When VRuBi (space group P4/nmm, #129) is calculated with r²SCAN+rVV10, the interband contribution to ε2 at 3 eV is 28 and the interband contribution to ε2 at 5 eV is 11.
When Co3FeS8 (space group R-3, #148) is calculated with r2SCAN, the stiffness matrix element C15 is -12.5 GPa.
When PtTeS (space group P3m1, #156) is calculated with r²SCAN+D3(BJ), the ρ_calc is 9.449 g/cm3, the mean nearest-neighbor separation is 2.539 Å, the unit-cell parameter a is 3.823 Å, the unit cell dimension c is 4.925 Å and the average distance from Te to its 3 nearest neighbors is 2.622 Å.
We ran PBEsol on Co4Ga3Ge (space group P4/mmm) (+1% uniaxial strain along [110]) and found that its lowest Γ-point phonon frequency excluding acoustic modes (imaginary reported as negative) is 72.00 cm⁻¹.
When AgNi2CoF8 (space group Cmmm, #65) is calculated with r²SCAN+U, the vibrational free energy at 50 K is 47 meV per atom, the vibrational free energy at 100 K is 45 meV per atom, the vibrational free energy at 200 K is 33 meV per atom, the vibrational free energy at 298 K is 12 meV per atom, the vibrational free energy at 600 K is -94 meV per atom and the vibrational free energy at 1000 K is -292 meV per atom.
We ran r2SCAN on MgPd/ZnO(000-1) and found that its γ_int is -0.73 J/m².
When the tetragonal AgInSe2(103)/chalcopyrite AgGaTe2(103) interface, lattice match 3 is calculated with HSE06 (remark: not checked against measurements), the band offset VBM(AgInSe2) − VBM(AgGaTe2) is -0.56 eV and the band offset CBM(AgInSe2) − CBM(AgGaTe2) is -0.73 eV.
When B20 PtAl (space group P213) is calculated with PBEsol + spin-orbit coupling, the Tc (μ* = 0.10) is 0.00 K and the Tc (μ* = 0.16) is 0.00 K.